Calculated properties

AgInZrTe3 (silver indium zirconium telluride) (P21/m)
functional: r2SCAN+rVV10
EFG Vzz (Ag): 0.90 ×10²¹ V/m²
ηQ(Ag): 0.07
EFG Vzz (In): 2.89 ×10²¹ V/m²
ηQ(In): 0.86
absolute value of the nuclear quadrupole coupling constant of indium: 53.9 MHz
highest nuclear quadrupole resonance frequency of indium: 8.43 MHz

Ca2NiRhSi2 (calcium nickel rhodium silicide) (P-4m2)
functional: DFT (r2SCAN)
EFG Vzz (Ca): 0.23 ×10²¹ V/m²
ηQ(Ca): 0.03
absolute value of the nuclear quadrupole coupling constant of calcium: 0.223 MHz
highest nuclear quadrupole resonance frequency of calcium: 0.048 MHz
EFG Vzz (Ni): -2.38 ×10²¹ V/m²
ηQ(Ni): 0.00

CsTlNbBr6 (cesium thallium niobium bromide) (C2/c)
functional: r2SCAN+rVV10
EFG Vzz (Nb): 12.8 ×10²¹ V/m²
ηQ(Nb): 0.24
absolute value of the nuclear quadrupole coupling constant of niobium: 99.0 MHz
highest nuclear quadrupole resonance frequency of niobium: 16.4 MHz

Ca2IrN2 (calcium iridium nitride) (I4/mmm)
functional: DFT (r2SCAN)
EFG Vzz (Ca): 0.27 ×10²¹ V/m²
ηQ(Ca): 0.00
absolute value of the nuclear quadrupole coupling constant of calcium: 0.267 MHz
highest nuclear quadrupole resonance frequency of calcium: 0.057 MHz
EFG Vzz (N): -5.75 ×10²¹ V/m²
ηQ(N): 0.00

Ce3FeAlS7 (cerium iron aluminum sulfide) (P63)
functional: DFT (r2SCAN)
EFG Vzz (Fe): 14.4 ×10²¹ V/m²
ηQ(Fe): 0.18
EFG Vzz (Al): -0.31 ×10²¹ V/m²
ηQ(Al): 0.15
absolute value of the nuclear quadrupole coupling constant of aluminum: 1.09 MHz
highest nuclear quadrupole resonance frequency of aluminum: 0.324 MHz

intermetallic Zr2Ni5Rh (Pbam)
functional: DFT (r2SCAN)
EFG Vzz (Zr): 0.29 ×10²¹ V/m²
ηQ(Zr): 0.37
absolute value of the nuclear quadrupole coupling constant of zirconium: 1.22 MHz
highest nuclear quadrupole resonance frequency of zirconium: 0.358 MHz
EFG Vzz (Rh): -9.26 ×10²¹ V/m²
ηQ(Rh): 0.09

Rb2Ag2NpSe4 (rubidium silver neptunium selenide) (C2/m)
functional: r2SCAN+rVV10
EFG Vzz (Rb): -2.23 ×10²¹ V/m²
ηQ(Rb): 0.07
absolute value of the nuclear quadrupole coupling constant of rubidium: 7.20 MHz
highest nuclear quadrupole resonance frequency of rubidium: 3.60 MHz
EFG Vzz (Ag): -1.11 ×10²¹ V/m²
ηQ(Ag): 0.80

intermetallic Fe2TiAl (P4/mmm)
functional: DFT (r2SCAN)
EFG Vzz (Al): -0.95 ×10²¹ V/m²
ηQ(Al): 0.00
absolute value of the nuclear quadrupole coupling constant of aluminum: 3.35 MHz
highest nuclear quadrupole resonance frequency of aluminum: 1.01 MHz

intermetallic CrNi4Cu (P4/mmm)
functional: DFT (r2SCAN)
EFG Vzz (Cr): -1.50 ×10²¹ V/m²
ηQ(Cr): 0.00
absolute value of the nuclear quadrupole coupling constant of chromium: 5.45 MHz
highest nuclear quadrupole resonance frequency of chromium: 2.73 MHz
EFG Vzz (Cu): -0.32 ×10²¹ V/m²
ηQ(Cu): 0.16

Sc4O3N (Pm-3m)
functional: DFT (r2SCAN)
EFG Vzz (O): 0.48 ×10²¹ V/m²
ηQ(O): 0.00
absolute value of the nuclear quadrupole coupling constant of oxygen: 0.294 MHz
highest nuclear quadrupole resonance frequency of oxygen: 0.088 MHz
EFG Vzz (N): 0.00 ×10²¹ V/m²

intermetallic Y12Co6Pd (Im-3)
functional: DFT (r2SCAN)
EFG Vzz (Pd): 0.00 ×10²¹ V/m²

ZnC4N4H2S6 (Pbcn)
functional: r2SCAN+rVV10
EFG Vzz (Zn): 0.46 ×10²¹ V/m²
ηQ(Zn): 0.72
absolute value of the nuclear quadrupole coupling constant of zinc: 1.36 MHz
highest nuclear quadrupole resonance frequency of zinc: 0.377 MHz
EFG Vzz (H): 3.02 ×10²¹ V/m²
ηQ(H): 0.19